Calculated properties

We ran HLE17 on omeiite (As₂Os) (space group Pnnm) (on the r2SCAN structure) and found that its theoretical band gap is 0.67 eV. Measurements on it find an optical gap of 0.9 eV (298 K, diffuse reflectance).

We ran r2SCAN on Cu₂SnSr₂ (space group Immm) and found that its per-atom electron population of the occupied Cu(3d) states is 9.8, its normalized first moment of the occupied Cu 3d projected density of states about EF is -2.97 eV, its per-atom electron population of the occupied Sn(5s) states is 1.7, its normalized first moment of the occupied Sn 5s projected density of states about EF is -7.39 eV, its per-atom electron population of the occupied Sn(5p) states is 4.1 and its normalized first moment of the occupied Sn 5p projected density of states about EF is -2.09 eV.

We ran PET-OMAD-S (machine-learned potential) on Pb₅S₂Se₂Te (space group C2/m) (-2.25% uniaxial strain along [010]) and found that its cell volume per atom is 27.8 Å³/atom.

We ran HSE06 on 4H-ZnS (space group P63mc) and found that its theoretical band gap is 3.32 eV. In experiments on ZnS (P63mc), the band gap is 3.85 eV (4H).

We ran r2SCAN + SOC on holes in Al8SbAs7 (space group F-43m) and found that its peak relaxation-time-normalized power factor at 300 K is 6.6 ×10¹⁰ W/(m K² s), its peak relaxation-time-normalized power factor at 600 K is 23 ×10¹⁰ W/(m K² s) and its peak relaxation-time-normalized power factor at 900 K is 40 ×10¹⁰ W/(m K² s).

When electrons in Ge3As2P (space group C2/m) is calculated with r2SCAN + SOC (remark: The undoped crystal's own electrons and holes change the coefficient by 10 μV/K or more up to 10¹⁸ per cm³ at 600 K and up to 10¹⁹ at 900 K, and the second set's often at heavier doping and lower temperature too. Those values hang on the gap, and on giving electrons and holes the same relaxation time. r2SCAN usually makes a gap too narrow. HSE06 gives these bands a gap of 0.98 eV), the Seebeck coefficient S at T = 900 K and doping concentration 1e+18 cm⁻³ is -177 μV/K, the Seebeck coefficient S at T = 900 K and doping concentration 1e+19 cm⁻³ is -456 μV/K, the Seebeck coefficient S at T = 900 K and doping concentration 1e+20 cm⁻³ is -301 μV/K and the Seebeck coefficient S at T = 900 K and doping concentration 1e+21 cm⁻³ is -138 μV/K.

When Ac4Cu3GaO12 (space group Im-3m) is calculated with r2SCAN, the absolute value of the spin moment μS at the Cu site (SOC included) is 0.76 Bohr magnetons.

When electrons in alpha-O₇V₂Zn₂ (space group C2/c) is calculated with HSE06 + SOC, the Seebeck coefficient S at T = 600 K and doping concentration 1e+18 cm⁻³ is -751 μV/K, the Seebeck coefficient S at T = 600 K and doping concentration 1e+19 cm⁻³ is -553 μV/K, the Seebeck coefficient S at T = 600 K and doping concentration 1e+20 cm⁻³ is -354 μV/K and the Seebeck coefficient S at T = 600 K and doping concentration 1e+21 cm⁻³ is -154 μV/K.

When Ho3Tl5 (space group Cmcm) is calculated with r2SCAN, the elastic stiffness constant C11 is 95.6 GPa, the elastic stiffness constant C12 is 57.3 GPa, the elastic stiffness constant C13 is 43.5 GPa, the elastic stiffness constant C22 is 92.8 GPa, the elastic stiffness constant C23 is 38.4 GPa and the elastic stiffness constant C33 is 98.6 GPa.

We ran r2SCAN on Ca2IrSi3 (space group Fmmm) and found that its ωp is 3.47 eV, its RMS Fermi velocity is 4.49 ×10⁵ m/s, its figure of merit ρ0λ is 19.9 ×10⁻¹⁶ Ω m², its ħω_p,min is 1.62 eV, its maximum Drude plasma frequency is 4.12 eV and its resistivity × MFP along the best axis is 14.3 ×10⁻¹⁶ Ω m².

We ran PBEsol on Ca2Au5Al2 (space group P4/mmm) (+1% biaxial strain in the (100) plane) and found that its E_strained − E_unstrained is 1.211 meV per atom and its average in-plane stress (tensile positive) is 0.794 GPa.

We ran r2SCAN+rVV10 shifted to the HSE06 gap on CeRb₂Sc₂Se₆ (space group C2/m) and found that its theoretical absorption onset energy minus bandgap is 0.40 eV, its direct absorption onset at α = 10 μm⁻¹ is 2.53 eV, its α_direct at λ = 589 nm is 0.12 per μm and its photovoltaic efficiency limit of a 0.5 μm film from direct optical transitions is 14.0 %.